Computed values

Q: What does DFT-r2SCAN give for ZrIrAs (P4/nmm)?
A: The unit cell volume (6 atoms) is 120.5 Å³.